Simulation summary

Calculations on Ba₂BS₆ [P2₁/c, #14] with r²SCAN+rVV10 yield an electron mass parallel to the b-axis of 1.9 m0, an electron effective mass in a direction tilted 2 degrees from the a axis of 9.7 m0 and a me* (2° from c*) of 22 m0. Calculations on Ir₂NiV₃ [Cmmm, #65] with r2SCAN meta-GGA yield a ⟨q_Bader⟩(V) of 1.06 e, a ⟨q_Bader⟩(Ni) of -0.51 e and a ⟨q_Bader⟩(Ir) of -1.34 e. Calculations on Ga₁₂TiSc₃ [P4/mmm, #123] with r2SCAN meta-GGA yield an EFG Vzz (Ti) of -1.10 ×10²¹ V/m², an asymmetry parameter η of the Ti EFG tensor of 0.00, an abs(CQ) for Ti of 6.56 MHz and a highest-frequency Ti NQR line of 1.41 MHz. With HSE06 hybrid DFT, we obtain for C₁₆H₁₂N₄S₂ [P1̄, #2] a computed direct gap Eg^dir of 2.70 eV and a bandgap calculated with spin–orbit coupling (SOC) of 2.70 eV. Calculations on Ti₃N(112̄3) [R3̄c, #167] (top layer a half-occupied layer of N, then 2 Ti) with r2SCAN meta-GGA yield a workfunction of 4.04 eV. With r2SCAN meta-GGA, we obtain for a neutral Sc vacancy in Sc3Pd12Sn [P4/mmm] (site 1a at 0 0 0, Sc-rich) a defect formation energy of 4.93 eV. Calculations on MoU₂K₂O₁₀ [P2₁/c, #14] with r2SCAN meta-GGA yield an average atomic basin volume of potassium from Bader analysis of 20.9 Å³, an average atomic basin volume of uranium from Bader analysis of 14.5 Å³, an average atomic basin volume of molybdenum from Bader analysis of 10.9 Å³ and an average atomic basin volume of oxygen from Bader analysis of 16.9 Å³. Calculations on NdZnSn [P63/mmc] with r2SCAN meta-GGA yield an unscreened intraband plasma energy of 2.14 eV, a minimum unscreened plasma energy over polarizations of 1.42 eV, a lowest plasmon frequency of 13.13 eV, a solar absorptance αs (opaque) of 48 %, a visible transmittance T_vis at a film thickness of 10 nm of 25 % and a hyperbolic bandwidth of 0.04 eV. With r²SCAN+rVV10, we obtain for Cs₃PCl₆ [P2₁/c, #14] an average volume per atom of 34.1 A^3/atom. With r2SCAN meta-GGA, we obtain for ordered InAs₀.₂Sb₀.₈ [Cm, #8] a lowest optical phonon frequency at Γ (imaginary shown as negative) of 39.53 1/cm. With r²SCAN+rVV10 with HSE06 band edges, we obtain for hafnium diselenide monolayer/platinum ditelluride (remark: this method failed a lab check: a barrier's change between two contacts, against spectra) a barrier height ΦBn of 0.227 eV and a barrier height ΦBp of 0.909 eV. With r2SCAN meta-GGA, we obtain for Cu₂GeSeTe₂ [Cmc2₁, #36] an average volume per atom of 25.0 A^3/atom.